DFT results

Ca₃Ag₃AsP₂ in P6̄2c; PBE (remark: doubtful: it includes the strain energy of another functional's geometry); excess enthalpy over a mechanical mixture of P6̄2m CaAgP and P6̄2m CaAgAs: 4.856 meV atom⁻¹